Simulation summary

At the r2SCAN+rVV10 level, tetragonal Ta₃In (P4/mmm, No. 123) shows a total spin moment per formula unit of 0.00 μB. According to DFT (r2SCAN), tetragonal BaNiRuP₂ (I4̄m2, No. 119) (remark: the magnetic order is undecided) has a total spin moment per formula unit of 0.54 μB. At the DFT (r2SCAN) level, CuTa3S6 (Cm) shows a total spin moment per formula unit of 0.00 μB. According to DFT (r2SCAN), RbIrS2 (R-3m) has a total spin moment per formula unit of 0.00 μB. According to r2SCAN+rVV10, tetragonal CuCd₂InSe₄ (I4̄2m, No. 121) has a total spin moment per formula unit of 0.00 μB. According to PBE+U, pyrite-type nickel diselenide (Pa3̄, No. 205) (remark: in its own antiferromagnetic order) has a total spin moment per formula unit of 0.00 μB. According to r2SCAN+rVV10, orthorhombic NaMnSb (Pnma, No. 62) has a total spin moment per formula unit of 0.00 μB. According to r2SCAN+rVV10, monoclinic Be₂AsI (C2/m, No. 12) has a total spin moment per formula unit of 0.00 μB. According to r2SCAN+rVV10, AgNO2 (Imm2) has a total spin moment per formula unit of 0.00 μB. At the DFT (r2SCAN) level, CoPt4 (I4/m) shows a total spin moment per formula unit of 3.69 μB. At the hybrid DFT (HSE06) level, tetragonal CsAg₂P (I4₁/amd, No. 141) shows a total spin moment per formula unit of 0.00 μB. According to r2SCAN+U+rVV10, monoclinic ZnMoO₄ (zinc molybdenum oxide) (P2/c, No. 13) has a total spin moment per formula unit of 0.00 μB. At the DFT (r2SCAN) level, monoclinic La₃BiO₆ (P2₁/m, No. 11) shows a total spin moment per formula unit of 0.00 μB. According to DFT (r2SCAN), Li2TcN3 (C2/m) has a total spin moment per formula unit of 0.00 μB. According to DFT (PBE), Ni5Co4Se8 (F-43m) has a total spin moment per formula unit of 0.00 μB. According to r2SCAN+rVV10, trigonal MgSn₂F₆ (P3m1, No. 156) has a total spin moment per formula unit of 0.00 μB. At the r2SCANh level, tetragonal Rb₂LiYP₂ (P4̄m2, No. 115) shows a total spin moment per formula unit of 0.00 μB. At the r2SCAN+U level, tetragonal Cs₂VBr₆ (I4/mmm, No. 139) (remark: the magnetic order is undecided) shows a total spin moment per formula unit of 1.00 μB. At the r2SCAN+D3(BJ) level, monoclinic CaTiCl₅ (C2/c, No. 15) (remark: another spin order may be lower) shows a total spin moment per formula unit of 1.00 μB. At the DFT (PBEsol) level, cubic CrSe₂ (chromium diselenide) (Pa3̄, No. 205) (remark: another spin order may be lower) shows a total spin moment per formula unit of 2.09 μB. At the DFT (r2SCAN) level, hexagonal Nb₄Al₂C₃ (P6₃/mmc, No. 194) shows a total spin moment per formula unit of 0.00 μB. According to hybrid DFT (HSE06), NiTa2Cl12 (P-1) (remark: another spin order may be lower) has a total spin moment per formula unit of 2.00 μB. At the DFT (r2SCAN) level, orthorhombic PbTiGeO₅ (Fmmm, No. 69) shows a total spin moment per formula unit of 0.00 μB. According to DFT (r2SCAN), Pt2P2S3 (C2/c) has a total spin moment per formula unit of 0.00 μB. According to DFT (r2SCAN), Nb3Mo3Tc (Pnma) has a total spin moment per formula unit of 0.00 μB. At the DFT (PBE) level, hexagonal Ce₇Ni₃ (P6₃mc, No. 186) shows a total spin moment per formula unit of 0.00 μB. At the DFT (PBEsol) level, Th2Sb2AsSe (P4mm) shows a total spin moment per formula unit of 0.00 μB. According to r2SCAN+rVV10, BiCrBPTe6 (R3) has a total spin moment per formula unit of 3.0 μB. According to MS-B86bl, monoclinic Ir₂Co₈NiPt (C2, No. 5) (remark: another spin order may be lower) has a total spin moment per formula unit of 16.19 μB. At the r2SCAN+rVV10 level, orthorhombic HgBe₄Te₅ (C222, No. 21) shows a total spin moment per formula unit of 0.00 μB. At the r2SCAN+rVV10 level, BaHgGeTe4 (Ama2) shows a total spin moment per formula unit of 0.00 μB. According to DFT (r2SCAN), trigonal Sc₄GaGe₃O₄ (P3m1, No. 156) has a total spin moment per formula unit of 0.00 μB.